orthorhombic distrontium silicide (001) / r2SCAN meta-GGA (remark: on (001), C next to Sr, H to Si and Sr) / barrier to splitting adsorbed CH4 in r2SCAN: 0.92 eV / barrier to splitting gaseous CH4 in r2SCAN: 0.789 eV / energy of CH4's fragments side by side in r2SCAN: -0.08 eV / transition-state energy for splitting CH4 in r2SCAN: 0.79 eV